{"formula": "LiSnS2", "sg": "Fd-3m", "xc": "DFT-PBEsol", "cell volume V [Å³]": 1207, "number of atoms in the cell": 64}
{"formula": "In2Se (indium(I) selenide)", "sg": "P-3m1", "xc": "r2SCAN+rVV10", "cell volume V (3 atoms) [Å³]": 79.98}
{"formula": "Y3Rh2ZnAu2", "sg": "Ama2", "xc": "DFT-PBEsol", "cell volume V (Z = 4) [Å³]": 638.0}
{"formula": "BaAg6Sn4", "sg": "P-6m2", "xc": "DFT-r2SCAN", "cell volume V [Å³]": 255.1, "number of atoms in the cell": 11}
{"formula": "Nb2Ti4Ta3", "sg": "P-3m1", "xc": "SevenNet-l3i5 (machine-learned potential)", "cell volume V (Z = 1) [Å³]": 159.2, "volume per atom [Å³]": 17.69}
{"formula": "TaNiIr", "sg": "Imm2", "xc": "DFT-r2SCAN", "cell volume V (6 atoms) [Å³]": 85.38}
{"formula": "MoRuN2", "sg": "P63/mmc", "xc": "MACE-MPA-0 (machine-learned potential)", "cell volume V (Z = 2) [Å³]": 79.49, "volume per atom [Å³]": 9.936}
{"formula": "ScGeSe", "sg": "P4/nmm", "xc": "DFT-r2SCAN", "cell volume V (Z = 2) [Å³]": 117.7}
{"formula": "Ge2Si", "sg": "I-4m2", "xc": "GFN1-xTB (tight binding)", "cell volume V (12 atoms) [Å³]": 282.2}
{"formula": "Pb7In3O2", "sg": "Cmmm", "xc": "DFT-r2SCAN", "cell volume V (Z = 2) [Å³]": 626.0}
{"formula": "Y3ScAg2", "sg": "P4/mmm", "xc": "DFT-r2SCAN", "cell volume V (6 atoms) [Å³]": 155.3}
{"formula": "HfTiCN", "sg": "P-6m2", "xc": "PET-MAD-S 1.6 (machine-learned potential)", "cell volume V (Z = 2) [Å³]": 87.56, "volume per atom [Å³]": 10.95}